Computed values

V$_{4}$Ni [C2/m] by DFT (PBEsol) → volume of the unit cell 123.1 Å³, number of atoms in the cell 10, volume per atom 12.31 Å³
Pb2CdWO6 [Imm2] by DFT (PBEsol) → conventional cell volume (20 atoms) 294.0 Å³, volume per atom 14.70 Å³
ordered In$_{0.5}$Ga$_{1.5}$NAs [P3m1] by DFT (PBEsol) → unit cell volume (8 atoms) 140.8 Å³
ThB$_{2}$O$_{5}$ [C2/c] by r2SCAN meta-GGA → volume of the conventional unit cell 813.4 Å³, number of atoms in the cell 64
IrPd$_{5}$Zn$_{6}$ [Cmmm] by r2SCAN meta-GGA → unit cell volume 331.7 Å³, number of atoms in the cell 24
HfCrSi [Pnma] by SevenNet-l3i5 (machine-learned potential) → conventional cell volume 184.1 Å³, number of formula units Z 4
matlockite-type SrFBr by PET-OMAD-S (machine-learned potential) → volume of the conventional unit cell 127.4 Å³, number of atoms in the cell 6, volume per atom 21.23 Å³
MgZrAg [P4/nmm] by PET-OMat-S (machine-learned potential) → conventional cell volume 124.6 Å³, number of formula units Z 2
Ca$_{3}$Ni$_{4}$Ge$_{2}$ [C2/m] by r2SCAN meta-GGA → cell volume V 327.8 Å³, number of formula units Z 2
SrYMgTaO$_{6}$ [P-1] by r2SCAN meta-GGA → unit cell volume (Z = 2) 244.4 Å³
Tl$_{2}$NiCoCl$_{6}$ [Pmma] by r2SCAN+U → unit cell volume 462.0 Å³, number of formula units Z 2
TaN [P-62m] by MACE-MPA-0 (machine-learned potential) → volume of the conventional unit cell 66.98 Å³, number of formula units Z 3, volume per atom 11.16 Å³
Sn$_{3}$MgO$_{4}$ [P-1] by r2SCAN meta-GGA → unit cell volume 281.8 Å³, number of atoms in the cell 16, volume per atom 17.61 Å³
Rb$_{2}$NaInBr$_{4}$ [P2/m] by DFT-LDA → volume of the conventional unit cell (Z = 1) 262.5 Å³, volume per atom 32.81 Å³
Ge$_{2}$N$_{2}$O [Cmc2$_{1}$] by SevenNet-0+D3(BJ) (machine-learned potential) → cell volume V 276.9 Å³, number of atoms in the cell 20
Nb$_{4}$SiBi$_{2}$ [I4/mcm] by r2SCAN+rVV10 → volume of the unit cell 554.1 Å³, number of formula units Z 4
NbV$_{5}$CoRh [Pmm2] by r2SCAN meta-GGA → cell volume 108.2 Å³, number of atoms in the cell 8
TiNBr [P4/nmm] by r2SCAN meta-GGA → cell volume V (Z = 2) 129.5 Å³
EuSn$_{3}$ [P4/mmm] by PET-OMat-S (machine-learned potential) → unit cell volume (4 atoms) 109.6 Å³
ordered Mg$_{0.25}$Cd$_{0.75}$S$_{0.5}$Se$_{0.5}$ [R3m] by DFT (PBEsol) → unit-cell volume (hexagonal axes, 24 atoms) 620.1 Å³, volume per atom 25.84 Å³
w-boron nitride by SevenNet-l3i5 (machine-learned potential) → unit cell volume 23.86 Å³, number of formula units Z 2
Sr$_{3}$MnBi$_{2}$O [P4/nmm] by r2SCAN meta-GGA → conventional cell volume 415.0 Å³, number of formula units Z 2
elemental sodium [Im-3m] by r2SCAN meta-GGA → cell volume 75.36 Å³, number of atoms in the cell 2, volume per atom 37.68 Å³
neodymium hafnium oxide pyrochlore by r2SCAN meta-GGA → cell volume 1215 Å³, number of atoms in the cell 88, volume per atom 13.81 Å³